DFT results

When CuIrS2 (space group P21/m) is calculated with LDA, the E_f is -0.35 eV per atom.
We ran r2SCAN on Cs2BaHg2S4 (space group C2/m) and found that its calculated E_gap is 1.66 eV.
We ran r²SCAN+rVV10 with HSE06 band edges on antisite selenium on the zinc sublattice in ordered Cd0.8Zn0.2Se (space group R3m) (growth conditions most conducive to defect formation) and found that its defect formation energy at the valence band maximum (q = +2) is 0.74 eV, its defect formation energy at the valence band maximum (q = +1) is 0.68 eV, its defect formation energy at the valence band maximum (q = 0) is 0.97 eV, its defect formation energy at the valence band maximum (q = -1) is 2.45 eV and its defect formation energy at the valence band maximum (q = -2) is 4.04 eV.
When Th2SrTe5 (space group I4/mcm) is calculated with r²SCAN+rVV10, from the elastic constants, the polycrystalline longitudinal sound velocity is 3.14 km/s, the vt (polycrystal) is 1.73 km/s and the Debye temperature θD calculated from elastic constants is 177 K.
We ran r2SCAN on Ir6HfY5 (space group Cmmm) and found that its N(EF) including spin-orbit coupling is 0.36 per eV per atom and its cohesive energy with SOC is 6.26 eV per atom.
We ran r²SCAN+rVV10 on defect chalcopyrite cadmium indium telluride (for T = 300 K) and found that its phonon frequency at 50% of cumulative κ_lat (grain size 100 nm) is 31 cm^-1 and its phonon frequency at 90% of cumulative κ_lat (grain size 100 nm) is 55 cm^-1.
When BaSr2Ti2O7 (space group I4/mmm) is calculated with r2SCAN, the E_above_hull is 3 meV/atom, the cohesive energy of the solid is 6.28 eV per atom and the D_calc is 5.41 g/cm3.
We ran r²SCAN shifted to the HSE06 gap on Np3Se5 (space group Pnma) and found that its calculated absorption onset relative to the band gap is 0.07 eV, its photon energy hν at the 10 per micron onset of direct absorption is 1.54 eV, its α_direct at λ = 589 nm is 19 per μm and its ideal solar conversion efficiency of a 0.5 micron thick PV cell without phonon-assisted absorption is 30.1 %.
We ran r²SCAN+D3(BJ) on germanium at the gallium position in gallium(II) sulfide (space group R-3m) (1/14 substitution) and found that its energy of substitution is 2.31 eV.
When Sr6YGaB6O18 (space group R-3) is calculated with r2SCAN, the elastic tensor component C11 is 143 GPa, the elastic tensor component C12 is 49.9 GPa, the elastic tensor component C13 is 60.8 GPa, the elastic tensor component C33 is 208 GPa, the elastic tensor component C44 is 46.8 GPa and the elastic tensor component C14 is -1.5 GPa.
When As on Ga's site in amorphous Ga2O3 (mean over sites) is calculated with HSE06 (remark: this method failed its lab check; a learned potential made the glass; often metastable), the E(0/-) - E_VBM is 4.66 eV and the E_CBM - E(0/-) is -0.91 eV.
We ran r²SCAN+rVV10 on InLiKCl3 (space group P21/m) and found that its E_above_hull is 66 meV/atom, its cohesive energy of the solid is 3.28 eV per atom and its D_calc is 2.61 g/cm3.
We ran r2SCAN on AuCu2Mg8 (space group C2/m) and found that its bulk modulus B0 is 54 GPa.
We ran a dielectric-dependent hybrid + spin-orbit coupling on Ba0.5Ca0.5SnO3/La0.5Bi0.5ScO3 on BaSnO3(001) and found that its valence band lineup (Ba0.5Ca0.5SnO3 measured from La0.5Bi0.5ScO3) is -1.444 eV, its calculated Eg(Ba0.5Ca0.5SnO3) is 3.683 eV and its calculated Eg(La0.5Bi0.5ScO3) is 3.858 eV.
We ran r²SCAN+rVV10 on C14H20CoSi2 (space group P21) and found that its spacing between the uppermost valence band and the next one of like spin is 0.00 eV and its absolute VBM↑–VBM↓ separation is 1.41 eV.
When Th2AcLaAs4 (space group P2/m) is calculated with r²SCAN+rVV10, the Th 6d PDOS per atom integrated over occupied states is 2.6, the Th 5f PDOS per atom integrated over occupied states is 0.5, the EF-referenced center of mass of the occupied Th 5f partial DOS is -2.07 eV, the As 4s PDOS per atom integrated over occupied states is 1.4, the EF-referenced center of mass of the occupied As 4s partial DOS is -10.70 eV and the As 4p PDOS per atom integrated over occupied states is 3.7.